Computed values

crystal	space group	method	average distance from the Mo site to its 6 nearest neighbors [Å]
Mo1 Pd1 Te4	Cm	r2SCAN+rVV10	2.732
Mo1 Pt1 Sn1 Te6	Cm	r²SCAN	2.752